Calculated properties

OsSe$_{2}$Br$_{12}$ in No. 12 | r2SCAN+rVV10 | zz component of the Se electric-field-gradient tensor in its principal axis system: -13.1 ×10²¹ V/m² | Se quadrupolar asymmetry parameter η$_{Q}$: 0.07
TaWSe$_{3}$Te in No. 44, neutral selenium on the tellurium site, supercell of 24 atoms | DFT (LDA) | electronic density of states near the Fermi level (within about 0.4 eV): 0.416 states/eV per atom
SrZnSb$_{2}$ in No. 62 | r2SCAN+rVV10 | net magnetic moment μ: 0.00 μB per atom
AlGeAsO$_{6}$ in No. 31 | r2SCAN+rVV10 | conduction-band density of states effective mass: 0.35 m_0 | valence-band DOS effective mass: 1.44 m_0 | minimum energy separation to the next conduction band for states near the CBM: 0.64 eV | effective electron mass m$_{n}$* in the direction of lowest mass: 0.28 m_0 | m*$_{e}$ along the heaviest axis: 0.41 m_0 | splitting between the spin-up and spin-down conduction band minima: 0.00 eV
Y$_{2}$NiF$_{8}$ in No. 12 | r2SCAN+U | mean Y Bader volume: 11.9 Å^3 | mean Ni Bader volume: 8.6 Å^3 | mean F Bader volume: 13.8 Å^3
Sr$_{2}$AuSb in No. 225 | DFT-HSE06 (remark: doubtful: it includes the strain energy of another functional's geometry) | enthalpy of formation: -0.98 eV/atom
inverse spinel zinc orthostannate in No. 91, (103) facet | DFT-r2SCAN (remark: may be polar) | γ$_{surf}$: 1.41 J/m2
Ca$_{3}$Ga$_{2}$P$_{4}$ in No. 15, gallium on the phosphorus site, on the 8f position with (x, y, z) = (0.11, 0.33, 0.48) | DFT-HSE06 | (1-/2-) defect level above the top of the valence band: 1.18 eV | (1-/2-) defect level below the bottom of the conduction band: 0.50 eV
Co$_{5}$Si in No. 65 | PET-OMat-S (machine-learned potential) | enthalpy of formation: -0.17 eV/atom
calcium carbonate in No. 2 | DFT-r2SCAN | valence-band hole effective mass at an angle of 37° to the reciprocal axis c*: 2.4 m_0 | hole effective mass at 18° from the b axis: 4.2 m_0 | hole eff. mass (33° from a): 11 m_0
BiICl$_{4}$ in No. 15 | r2SCAN+rVV10 | mean Bi Bader volume: 20.1 Å^3 | mean I Bader volume: 40.7 Å^3 | mean Cl Bader volume: 30.5 Å^3
K2Se2S in Cmc21 | r2SCAN+rVV10 | hole mass along the a-axis: 1.5 m_0 | m$_{h}$* along c: 2.3 m_0 | m$_{h}$* along b: 29 m_0
rhombohedral Ag6PtCl12 in R-3, No. 148 | r2SCAN+rVV10 | zz component of the Ag electric-field-gradient tensor in its principal axis system: 4.13 ×10²¹ V/m² | Ag quadrupolar asymmetry parameter η$_{Q}$: 0.77
V9Te8 in P1 | DFT-r2SCAN | net magnetic moment μ: 0.00 μB per atom
Sr3AuN in Pm-3m | r2SCAN+rVV10 | wavelength of the dip in R(λ): 540 nm | reflectance at the dip: 18 %
LiYSiO$_{4}$ in No. 14, at T = 600 K | DFT-r2SCAN | 50% quantile of the κ$_{L}$-weighted phonon frequency distribution: 75 cm-1 | 90% quantile of the κ$_{L}$-weighted phonon frequency distribution: 195 cm-1
scheelite lithium lutetium fluoride | r2SCAN shifted to the HSE06 gap | ordinary index n$_{o}$ at 589 nm (E ⊥ c): 1.50 | index of refraction for c-polarized light (589 nm): 1.51 [lab value: refractive index 1.468 (scheelite, at 632.8 nm, in the basal plane, 300 K), refractive index 1.494 (scheelite, at 632.8 nm, along c, 300 K)]
MgTiAl$_{2}$ in No. 123 | DFT-r2SCAN | R at λ = 450 nm: 50 % | R at λ = 550 nm: 52 % | R at λ = 633 nm: 52 % | R at λ = 650 nm: 51 %
LiTl$_{2}$TiCl$_{6}$ in No. 164, (10$\bar{1}$0) facet, 17.8 Å thin film | DFT-HSE06 | surface electron affinity (EA): 3.22 eV
BaMnNpO$_{5}$ in No. 15 | r2SCAN+U | calculated E$_{g}$^dir: 1.57 eV | calculated electronic band gap E$_{g}$ with SOC included: 1.27 eV
titanite-type CaGe$_{2}$O$_{5}$ in No. 15, chromium atom occupying a calcium lattice site, 1/4 substitution | PBEsol+DMFT | max. long-lived d moment (PM state): 3.930 Bohr magnetons | max. d-shell μ$_{inst}$: 3.969 Bohr magnetons
zirconium diselenide in No. 11 | DFT-r2SCAN | enthalpy of formation: -1.50 eV/atom
Ga$_{2}$Se$_{5}$ in No. 12 | HSE06 + SOC | Seebeck coefficient α (undoped, direction of maximum σ, T = 900 K): -426 μV K⁻¹ | undoped Seebeck coefficient along the second-best conducting direction at 900 K: -487 μV K⁻¹ | intrinsic S at T = 900 K along the principal axis with the smallest σ: -463 μV K⁻¹
platinum diarsenide in No. 205, tin atom occupying an arsenic lattice site, in the growth regime where the defect forms most readily | r2SCAN with HSE06 band edges | energy of defect formation with the Fermi level at the gap centre: 0.72 eV